DFT results

When a film of hexagonal Ru(10-10) on trigonal Ag2BaS2(10-11) is calculated with r2SCAN+rVV10 with HSE06 band edges (remark: this method failed a lab check: a barrier's change between two metals on one substrate), the E_c − E_F at the interface is -0.0823 eV and the E_F − E_v at the interface is 2.07 eV. We ran r2SCAN+rVV10 with HSE06 band edges on a film of cubic Yb(110) on cubic ZnS(110) (remark: this method failed a lab check: a barrier's change between two metals on one substrate) and found that its E_c − E_F at the interface is 0.956 eV and its E_F − E_v at the interface is 2.45 eV. When amorphous Ta0.6La0.4O1.8N0.2 on Si is calculated with r2SCAN with hybrid band edges (remark: a learned potential made the glass; this method failed its lab check), the conduction band offset (insulator relative to the semiconductor) is 1.221 eV and the valence band offset (semiconductor relative to the insulator) is 2.673 eV. When a film of rhombohedral perovskite LaCuO3(10-14) on cubic SrTiO3(110) is calculated with r2SCAN+rVV10 with HSE06 band edges (remark: this method failed a lab check: a barrier's change between two metals on one substrate), the E_c − E_F at the interface is 1.86 eV and the E_F − E_v at the interface is 1.47 eV. When Zr2Ni in contact with Si(110) is calculated with r2SCAN with HSE06 band edges (remark: this method failed its lab check), the E_c − E_F at the interface is 0.38 eV and the E_F − E_v at the interface is 0.74 eV. We ran r2SCAN with HSE06 band edges on PdCu3 in contact with CdSe(000-1) (remark: this method failed its lab check) and found that its E_c − E_F at the interface is -0.14 eV and its E_F − E_v at the interface is 1.55 eV. We ran r2SCAN with HSE06 band edges on ZrPd3 in contact with GaN(0001) (remark: this method failed its lab check) and found that its E_c − E_F at the interface is 1.16 eV and its E_F − E_v at the interface is 2.00 eV. When a film of hexagonal YB2(10-11) on trigonal La2O3(0001) is calculated with r2SCAN+rVV10 with HSE06 band edges (remark: this method failed a lab check: a barrier's change between two metals on one substrate), the E_c − E_F at the interface is 1.17 eV and the E_F − E_v at the interface is 4.11 eV. We ran r2SCAN with HSE06 band edges on ZrGe2 in contact with SiGe(001) and found that its E_c − E_F at the interface is 0.593 eV and its E_F − E_v at the interface is 0.442 eV. When a film of orthorhombic Cu3Sn(100) on β-Li3Sb(111) is calculated with r2SCAN+rVV10 with HSE06 band edges (remark: this method failed a lab check: a barrier's change between two metals on one substrate), the E_c − E_F at the interface is 1.03 eV and the E_F − E_v at the interface is -0.00448 eV. When GdSi on Si(110), with segregated Cl is calculated with r2SCAN with HSE06 band edges (remark: this method failed its lab check; 4f levels left out), the E_c − E_F at the interface is 0.42 eV and the E_F − E_v at the interface is 0.70 eV. When a film of face-centered cubic Pt(100) on tetragonal Cu2CdSiTe4(001) is calculated with r2SCAN+rVV10 with HSE06 band edges (remark: this method failed a lab check: a barrier's change between two metals on one substrate), the E_c − E_F at the interface is 0.796 eV and the E_F − E_v at the interface is 0.344 eV. When a film of cubic Laves phase YRh2(110) on orthorhombic Ba2ZnBi2(011) is calculated with r2SCAN+rVV10 with HSE06 band edges (remark: this method failed a lab check: a barrier's change between two metals on one substrate), the E_c − E_F at the interface is 0.38 eV and the E_F − E_v at the interface is -0.35 eV. When a-Ga0.9Y0.1O1.5/4H-SiC is calculated with r2SCAN with hybrid band edges (remark: a learned potential made the glass; this method failed a lab check: barrier for electrons), the conduction band offset (insulator relative to the semiconductor) is -0.74 eV. When a film of tetragonal BaNb4O6(001) on tetragonal AlInP2(100) [zincblende (110)] is calculated with r2SCAN+rVV10 with HSE06 band edges (remark: this method failed a lab check: a barrier's change between two metals on one substrate), the E_c − E_F at the interface is 1.10 eV and the E_F − E_v at the interface is 1.09 eV. We ran r2SCAN+rVV10 with HSE06 band edges on Rh(001) on top of ZnF2(110) and found that its E_c − E_F at the interface is 2.18 eV. When Im-3m Ta(100) on I-42d AgAlTe2(101) is calculated with r2SCAN+rVV10 with HSE06 band edges (remark: this method failed a lab check: a barrier's change between two metals on one substrate), the E_c − E_F at the interface is 0.749 eV and the E_F − E_v at the interface is 1.21 eV. We ran r2SCAN+rVV10 with HSE06 band edges on a film of trigonal Sc2C(10-10) on anti-K2NiF4-type Ca4Bi2O(001) (remark: this method failed a lab check: a barrier's change between two metals on one substrate) and found that its E_c − E_F at the interface is 0.28 eV and its E_F − E_v at the interface is 0.65 eV. We ran r2SCAN+rVV10 with HSE06 band edges on a film of L12-ordered CuAu3(111) on monoclinic Te2O5(10-1) (remark: this method failed a lab check: a barrier's change between two metals on one substrate) and found that its E_c − E_F at the interface is 1.25 eV and its E_F − E_v at the interface is 2.08 eV. When a film of hexagonal Be(0001) on B1 MgO(100) is calculated with r2SCAN+rVV10 with HSE06 band edges (remark: this method failed a lab check: a barrier's change between two metals on one substrate), the E_c − E_F at the interface is 4.31 eV and the E_F − E_v at the interface is 2.38 eV. We ran r2SCAN+rVV10 with HSE06 band edges on Fm-3m Cu(100) on Fm-3m CaO(100) (remark: this method failed a lab check: a barrier's change between two metals on one substrate) and found that its E_c − E_F at the interface is 2.49 eV and its E_F − E_v at the interface is 2.82 eV. We ran r2SCAN with HSE06 band edges on Al in contact with ZnSe(110) (remark: this method failed a lab check: a barrier's change between two contacts on one III–V crystal; this method failed a lab check: a barrier's change between two nitrides or other such compounds on Si or Ge) and found that its E_c − E_F at the interface is 0.43 eV and its E_F − E_v at the interface is 1.86 eV. In the lab, Al on ZnSe shows a Schottky barrier for electrons of 0.75 eV (300 K, n-type; average where reported values spread) and a Schottky barrier for holes of 1.94 eV (interface Fermi level relative to valence-band maximum). When a film of cubic TaIr3(100) on cubic Cu3TaS4(100) is calculated with r2SCAN+rVV10 with HSE06 band edges (remark: this method failed a lab check: a barrier's change between two metals on one substrate), the E_c − E_F at the interface is 1.20 eV and the E_F − E_v at the interface is 1.65 eV. When Bi in contact with GaN(10-10) is calculated with r2SCAN with HSE06 band edges (remark: this method failed its lab check), the E_c − E_F at the interface is 1.17 eV and the E_F − E_v at the interface is 1.98 eV. We ran r2SCAN+rVV10 with HSE06 band edges on a film of cubic Fe(110) on cubic ZnSe(110) (remark: this method failed a lab check: a barrier's change between two metals on one substrate) and found that its E_c − E_F at the interface is 0.362 eV and its E_F − E_v at the interface is 1.98 eV. In experiments on Fe on ZnSe, the Schottky barrier for electrons is 1.11 eV (300 K, n-type; average where reported values spread). We ran DFT-HSE06 on Al in place of Si at the interface of WSi2(110) on Si(001) (1.12×10¹⁴ per cm²) (remark: an idealized interface; the same calculation in r2SCAN failed its lab check) and found that its n-type Schottky barrier height is 0.75 eV and its barrier height for hole injection from the contact is 0.40 eV. We ran r2SCAN with HSE06 band edges on V2H in contact with GaN(10-10) (remark: this method failed its lab check) and found that its E_c − E_F at the interface is 0.79 eV and its E_F − E_v at the interface is 2.36 eV. We ran r2SCAN+rVV10 with HSE06 band edges on a film of α-Ti3AlC2(0001) on orthorhombic perovskite BaPbO3(110) (remark: this method failed a lab check: a barrier's change between two metals on one substrate) and found that its E_c − E_F at the interface is -1.32 eV and its E_F − E_v at the interface is 1.84 eV. We ran r2SCAN+rVV10 with HSE06 band edges on TiN(001) on top of CaO(001) and found that its E_c − E_F at the interface is 1.90 eV. When I4/mmm NbGa3(001) on F-43m ZnS(100) is calculated with r2SCAN+rVV10 with HSE06 band edges (remark: this method failed a lab check: a barrier's change between two metals on one substrate), the E_c − E_F at the interface is 1.35 eV and the E_F − E_v at the interface is 2.06 eV. We ran r2SCAN+rVV10 with HSE06 band edges on a film of TiSi2(010) [Cmcm] on orthorhombic GeS(001) (remark: this method failed a lab check: a barrier's change between two metals on one substrate) and found that its E_c − E_F at the interface is 0.787 eV and its E_F − E_v at the interface is 0.901 eV. When Pt_Ni at the NiGe(010)/Ge(001) interface (1.55 × 10¹⁴ atoms per square centimeter) is calculated with DFT-r2SCAN (remark: the Fermi level reaches a band edge; an idealized interface; this method failed its lab check), the n-type Schottky barrier height is 0.32 eV and the barrier height for hole injection from the contact is 0.04 eV.